DFT results

| compound | symmetry | method | unit cell volume (40 atoms) [Å³] |
|---|---|---|---|
| monoclinic Fe₁₀Cu₉LiO₂₀ | P2/m, monoclinic | r2SCAN+U | 457.6 |